HSE06 + spin-orbit coupling run on In2GeTe (I-42d), electrons finished: Seebeck coefficient S at room temperature and doping concentration 1e+18 cm⁻³ = -99 uV/K, Seebeck coefficient S at room temperature and doping concentration 1e+19 cm⁻³ = -34 uV/K
r2SCAN + spin-orbit coupling run on Ba₃LaIrO₆ (R-3c), mobile holes (h⁺) (remark: The holes are so heavy that they may hop rather than move in bands, which the calculation assumes) finished: Seebeck coefficient S at room temperature and doping concentration 1e+18 cm⁻³ = 755 uV/K, Seebeck coefficient S at room temperature and doping concentration 1e+19 cm⁻³ = 557 uV/K, Seebeck coefficient S at room temperature and doping concentration 1e+20 cm⁻³ = 358 uV/K, Seebeck coefficient S at room temperature and doping concentration 1e+21 cm⁻³ = 153 uV/K